First-principles data

1. hexagonal Pt2B(10-10) surface (space group P63/mmc): RPBE ΔE_H (RPBE) -0.33 eV, ΔE_S (RPBE) -0.831 eV, ΔE_H* − ΔE_S* (RPBE) 0.50 eV
2. cubic Pd6InBBi(111) surface (space group F-43m), slab: large: RPBE (remark: relaxed again to a volume 8% larger than its try's) ΔE_H (RPBE) -0.49 eV, ΔE_S (RPBE) -0.84 eV, ΔE_H* − ΔE_S* (RPBE) 0.35 eV
3. NbCuAu7In (space group Cm), (001) surface: RPBE ΔE_H (RPBE) 0.05 eV
4. trigonal Ni2Al2Si(0001) surface (space group P-3m1): RPBE ΔE_H (RPBE) -0.42 eV, E_ads of CO (RPBE) -0.76 eV, E_ads(H) − E_ads(CO) (RPBE) 0.34 eV